First-principles data

Q: What does PET-MAD-S 1.6 (machine-learned potential) give for ordered ZnSe<sub>0.8</sub>Te<sub>0.2</sub> (#119)?
A: The unit cell volume (20 atoms) is 476.6 Å³.

Task: estimate the r²SCAN result for Sr<sub>2</sub>YAlO<sub>5</sub> (#57).
Answer: unit cell volume 486.0 Å³ and number of formula units Z 4

Q: What does GGA-PBEsol give for TiTaAlC (#164)?
A: The unit cell volume (8 atoms) is 111.3 Å³.

Task: estimate the PET-OMat-S (machine-learned potential) result for Rh5CoAl6 (Cmmm).
Answer: unit cell volume 317.3 Å³ and number of formula units Z 2